First-principles data

With r2SCAN+U, we obtain for Li$_{2}$Mn$_{5}$(PO$_{4}$)$_{4}$ [P$\bar{1}$, no. 2] a magnetization of 0.18 T.